Computed values

| Compound | Space group | Method | Result |
|---|---|---|---|
| rhombohedral Cs6SI4 | R-3c | r2SCAN+rVV10 | net magnetic moment μ 0.00 Bohr magnetons per atom |
| tetragonal Zr5Cd | P4/mmm | PET-MAD-S 1.6 (machine-learned potential) | lowest Γ-point phonon frequency excluding acoustic modes (imaginary reported as negative) 62.68 1/cm |
| rhombohedral ZnSnSb2 (zinc tin antimonide) | R32 | r2SCAN | volume per atom 39.5 Å^3/atom |
| trigonal Sc5S4Cl2 | P-3m1 | isotropic Eliashberg theory in PBEsol | isotropic Migdal–Eliashberg critical temperature 4.9 K |